Simulation summary

Crystal	Symmetry	Functional	Remark	Result
In2Zn2CaBa	P-3m1, no. 164	PET-OMat-S (machine-learned potential)	-	unit-cell volume (6 atoms) 168.5 Å³; volume per atom 28.09 Å³
ZnCd3S2Se2	R3m, no. 160	PET-OMat-S (machine-learned potential)	-	cell volume (hexagonal axes, 24 atoms) 634.0 Å³
Ba5Sb4O15	P-3m1	PET-MAD-S 1.6+D3(BJ) (machine-learned potential)	-	unit cell volume (24 atoms) 342.1 Å³
B2 CoHf	Pm-3m	PBEsol	not the ground state	conventional cell volume 30.04 Å³; number of atoms in the cell 2